DFT results

r2SCAN+U run on IrMnO4 (P21/c) finished: total spin moment = 0.00 μB/formula unit
AM05 run on TiFe4In (F-43m) (remark: doubtful) finished: total spin moment = 6.71 μB/formula unit
r2SCAN run on Ca5FGe3 (I4/mcm) finished: total spin moment = 0.89 μB/formula unit
r2SCAN run on C15 TaCo2 (Fd-3m) finished: total spin moment = 3.13 μB/formula unit